{"compound": "monoclinic CsCN₅", "space_group": "P2₁/c", "method": "r²SCAN", "mean Bader atomic volume of cesium [Å3]": 37.6, "mean Bader atomic volume of carbon [Å3]": 5.6, "mean Bader atomic volume of nitrogen [Å3]": 14.2}
{"compound": "trigonal ordered Sr₀.₅Ca₀.₅MgSi", "space_group": "P3̄m1", "method": "r²SCAN", "mean Bader atomic volume of strontium [Å3]": 21.4, "mean Bader atomic volume of calcium [Å3]": 14.4, "mean Bader atomic volume of magnesium [Å3]": 8.2, "mean Bader atomic volume of silicon [Å3]": 47.3}
{"compound": "monoclinic AgInW₂O₈", "space_group": "P2/c", "method": "r²SCAN", "mean Bader atomic volume of silver [Å3]": 17.8, "mean Bader atomic volume of indium [Å3]": 11.5, "mean Bader atomic volume of tungsten [Å3]": 9.1, "mean Bader atomic volume of oxygen [Å3]": 13.0}
{"compound": "monoclinic La₃Au₂Sn₄", "space_group": "C2/m", "method": "r²SCAN", "mean Bader atomic volume of lanthanum [Å3]": 24.4, "mean Bader atomic volume of gold [Å3]": 29.3, "mean Bader atomic volume of tin [Å3]": 30.5}
{"compound": "monoclinic KBaRhO₃", "space_group": "C2/m", "method": "r²SCAN", "mean Bader atomic volume of potassium [Å3]": 19.2, "mean Bader atomic volume of barium [Å3]": 24.0, "mean Bader atomic volume of rhodium [Å3]": 17.4, "mean Bader atomic volume of oxygen [Å3]": 14.8}
{"compound": "SrSnTeSe", "space_group": "Pmm2", "method": "r²SCAN+rVV10", "mean Bader atomic volume of strontium [Å3]": 19.9, "mean Bader atomic volume of tin [Å3]": 28.1, "mean Bader atomic volume of tellurium [Å3]": 46.1, "mean Bader atomic volume of selenium [Å3]": 38.0}
{"compound": "rhombohedral Na₂PbGeBr₆", "space_group": "R3", "method": "r²SCAN+rVV10", "mean Bader atomic volume of sodium [Å3]": 9.5, "mean Bader atomic volume of lead [Å3]": 25.5, "mean Bader atomic volume of germanium [Å3]": 18.0, "mean Bader atomic volume of bromine [Å3]": 40.1}
{"compound": "cubic Ba₂InRhO₆", "space_group": "Fm3̄m", "method": "r²SCAN", "mean Bader atomic volume of barium [Å3]": 21.6, "mean Bader atomic volume of indium [Å3]": 10.7, "mean Bader atomic volume of rhodium [Å3]": 10.0, "mean Bader atomic volume of oxygen [Å3]": 12.4}
{"compound": "rhombohedral Y₂CTe", "space_group": "R3̄m", "method": "r²SCAN", "mean Bader atomic volume of yttrium [Å3]": 15.2, "mean Bader atomic volume of carbon [Å3]": 22.7, "mean Bader atomic volume of tellurium [Å3]": 36.5}
{"compound": "BaSr2Al2As4", "space_group": "C2/m", "method": "r²SCAN+rVV10", "mean Bader atomic volume of barium [Å3]": 27.8, "mean Bader atomic volume of strontium [Å3]": 22.0, "mean Bader atomic volume of aluminum [Å3]": 8.1, "mean Bader atomic volume of arsenic [Å3]": 43.5}
{"compound": "tetragonal AgCuAsS₄", "space_group": "I4̄", "method": "r²SCAN", "mean Bader atomic volume of silver [Å3]": 20.8, "mean Bader atomic volume of copper [Å3]": 13.4, "mean Bader atomic volume of arsenic [Å3]": 14.4, "mean Bader atomic volume of sulfur [Å3]": 27.3}
{"compound": "Ta4NiP", "space_group": "I422", "method": "r²SCAN", "mean Bader atomic volume of tantalum [Å3]": 15.6, "mean Bader atomic volume of nickel [Å3]": 13.5, "mean Bader atomic volume of phosphorus [Å3]": 16.4}
{"compound": "RbKMnBr4", "space_group": "P21/m", "method": "r²SCAN+U+rVV10", "mean Bader atomic volume of rubidium [Å3]": 29.2, "mean Bader atomic volume of potassium [Å3]": 22.1, "mean Bader atomic volume of manganese [Å3]": 14.6, "mean Bader atomic volume of bromine [Å3]": 43.4}
{"compound": "monoclinic RbLiAgBr₃", "space_group": "P2₁/m", "method": "r²SCAN+rVV10", "mean Bader atomic volume of rubidium [Å3]": 27.8, "mean Bader atomic volume of lithium [Å3]": 3.8, "mean Bader atomic volume of silver [Å3]": 20.6, "mean Bader atomic volume of bromine [Å3]": 38.2}
{"compound": "rhombohedral Sr₃Nb₂O₈", "space_group": "R3̄m", "method": "r²SCAN", "mean Bader atomic volume of strontium [Å3]": 17.2, "mean Bader atomic volume of niobium [Å3]": 11.1, "mean Bader atomic volume of oxygen [Å3]": 16.2}
{"compound": "triclinic Pd₈PtAu₃", "space_group": "P1̄", "method": "r²SCAN", "mean Bader atomic volume of palladium [Å3]": 14.9, "mean Bader atomic volume of platinum [Å3]": 17.0, "mean Bader atomic volume of gold [Å3]": 17.0}